Calculated properties

Cu2MnSnTe3S [Cm, #8] | r2SCAN+rVV10 | average phonon frequency ⟨ω⟩ 139 cm⁻¹ | Debye temperature θ_D from the average phonon frequency 266 K | width of the largest phonon bandgap 77 cm⁻¹ | ZPE 25.8 meV atom⁻¹ | heat capacity per unit mass at constant volume and 298 K 0.266 J g⁻¹ K⁻¹